r²SCAN run on Ba₂ZnS₃ (Pnma) finished: lattice thermal conductivity along a at 300 K by the Boltzmann equation in r2SCAN = 1.86 W/(m K), lattice thermal conductivity along b at 300 K by the Boltzmann equation in r2SCAN = 2.14 W/(m K), lattice thermal conductivity along c at 300 K by the Boltzmann equation in r2SCAN = 1.55 W/(m K), free path beyond which half of the heat is carried at 300 K by the Boltzmann equation in r2SCAN = 28.7 nm, mean lattice thermal conductivity with one isotope of each element at 300 K by the Boltzmann equation in r2SCAN = 1.86 W/(m K), share of the heat-carrying phonons' scattering that is by four-phonon collisions at 300 K by the Boltzmann equation in r2SCAN = 4.0 %
r²SCAN run on Li2Si2O5 (Ccc2) finished: lattice thermal conductivity along a at 300 K by the Boltzmann equation in r2SCAN = 8.33 W/(m K), lattice thermal conductivity along b at 300 K by the Boltzmann equation in r2SCAN = 6.69 W/(m K), lattice thermal conductivity along c at 300 K by the Boltzmann equation in r2SCAN = 11.13 W/(m K), free path beyond which half of the heat is carried at 300 K by the Boltzmann equation in r2SCAN = 76.1 nm, mean lattice thermal conductivity with one isotope of each element at 300 K by the Boltzmann equation in r2SCAN = 8.78 W/(m K), share of the heat-carrying phonons' scattering that is by four-phonon collisions at 300 K by the Boltzmann equation in r2SCAN = 15.0 %
r²SCAN run on InGaSnO₅ (P2/m) finished: lattice thermal conductivity along a at 300 K by the Boltzmann equation in r2SCAN = 9.36 W/(m K), lattice thermal conductivity along b at 300 K by the Boltzmann equation in r2SCAN = 24.30 W/(m K), lattice thermal conductivity along c at 300 K by the Boltzmann equation in r2SCAN = 7.88 W/(m K), free path beyond which half of the heat is carried at 300 K by the Boltzmann equation in r2SCAN = 92.5 nm, mean lattice thermal conductivity with one isotope of each element at 300 K by the Boltzmann equation in r2SCAN = 14.17 W/(m K), share of the heat-carrying phonons' scattering that is by four-phonon collisions at 300 K by the Boltzmann equation in r2SCAN = 5.2 %
r2SCAN+rVV10 run on Mg₄ZnTe₅ (R3m) finished: lattice thermal conductivity along a at 300 K by the Boltzmann equation in r2SCAN = 9.09 W/(m K), lattice thermal conductivity along b at 300 K by the Boltzmann equation in r2SCAN = 9.09 W/(m K), lattice thermal conductivity along c at 300 K by the Boltzmann equation in r2SCAN = 7.61 W/(m K), free path beyond which half of the heat is carried at 300 K by the Boltzmann equation in r2SCAN = 72.0 nm, mean lattice thermal conductivity with one isotope of each element at 300 K by the Boltzmann equation in r2SCAN = 8.92 W/(m K), share of the heat-carrying phonons' scattering that is by four-phonon collisions at 300 K by the Boltzmann equation in r2SCAN = 17.0 %